Simulation summary

| Compound | Space group | Case | Functional | Remark | Result | experiment |
|---|---|---|---|---|---|---|
| dicalcium germanate (Ca$_2$GeO$_4$) | #40 | - | SCAN | doubtful: it includes the strain energy of another functional's geometry | formation energy from the elements -2.74 eV/atom | - |
| C6H8Cl2O4Pb2 | P21/c | (010) surface, ending in Cl over Pb | r²SCAN+rVV10 | - | outward relaxation of surface Cl atoms relative to the slab center 0.04 Å | - |
| Ba$_2$MgF$_6$ | #139 | (001)-plane biaxial strain: +1.5% | r2SCAN | - | E(ε) − E(0) 2.395 meV atom⁻¹; average of the two in-plane principal stresses (tension taken as positive) 1.674 GPa | - |
| Na2SrN6 | Immm | - | r2SCAN | - | √⟨v_F²⟩ 3.18 10⁵ m/s; plasma energy along the a direction 2.56 eV; Drude plasma frequency for E ∥ b 1.98 eV; c-axis plasma energy ħω_p 3.31 eV | - |
| P6$_3$/mmc BN (0001)/Fm$\bar{3}$m GeTe (100) interface | - | - | r²SCAN+rVV10 | - | W$_{sep}$ 0.34 J/m²; minimum atom–atom distance between film and substrate 3.60 Å; interface dipole (ID) -0.29 eV | - |
| Fe8N | I4/mmm | - | r2SCAN | - | net magnetization 2.34 μB/atom | saturation moment per atom 2.13 μB (α′, body-centred tetragonal) |
| Ti$_2$SnN | #160 | - | r2SCAN | - | per-atom electron population of the occupied N(2p) states 4.1; mean energy of the filled nitrogen 2p states measured from the Fermi level -5.71 eV | - |
| caesium manganese bromide (CsMnBr$_3$) | #194 | (0001) plane strained biaxially by +2%, remaining dimensions unchanged | PBEsol+U | not the ground state | m$_e$* 1.41 m0 | - |
| ZrAuCu$_4$ | #216 | (111)-plane biaxial strain: +1.6% | EAM (force field) | - | lowest ω$_{opt}$(Γ) (< 0 if imaginary) 68.46 1/cm | - |
| ThCr2Si2-type BaPd$_2$As$_2$ | - | - | r2SCAN | - | net magnetization 0.00 μB/atom | - |
| Ca$_2$Mg$_3$Si$_4$ | #12 | - | r2SCAN | - | stiffness coefficient c$_{46}$ 2.0 GPa | - |
| Cd2PtPuO6 | C2/m | - | r2SCAN | - | m$_e$*[010] 23 m0; electron effective mass m$_e$* at 20° from a 25 m0 | - |
| Ag$_3$VSe$_2$S$_2$ | #35 | T = 300 K | r²SCAN+rVV10 | - | κ$_L$ along a in a single 100 nm grain 0.72 W/mK; intragrain lattice thermal conductivity along b for a grain size of 100 nm 0.79 W/mK; lattice thermal conductivity along the c axis within a single 100 nm grain 0.76 W/mK | - |
| Hg$_3$VO$_2$F$_6$ | #12 | - | r²SCAN+U+rVV10 | - | mean net atomic charge of Hg from Bader analysis 1.18 e; mean net atomic charge of V from Bader analysis 2.44 e; mean net atomic charge of O from Bader analysis -0.91 e; mean net atomic charge of F from Bader analysis -0.69 e | - |
| La$_2$Si$_3$O$_9$ | #176 | - | r²SCAN+U ΔSCF, scaled to measurement | - | lowest Ce³⁺ 4f–5d absorption energy 3.28 eV; emission energy E$_{em}$ of the 5d → 4f transition of Ce³⁺ 2.48 eV | - |
| SrRu2Sb2 | I4/mmm | - | r2SCAN | - | density of states at the Fermi energy 0.31 per eV per atom | - |